Calculated properties

compound	space group	functional	result
GaNb$_{3}$C	Cmcm	r²SCAN	unit cell volume (20 atoms) 297.4 Å³; volume per atom 14.87 Å³
alpha-GeS	Pnma	LDA	unit cell volume 152.9 Å³; number of atoms in the cell 8
WCoP	P4/nmm	r²SCAN	unit cell volume (Z = 2) 72.66 Å³
BiLa$_{3}$O	Pm$\bar{3}$m	r²SCAN+rVV10	unit cell volume (5 atoms) 128.5 Å³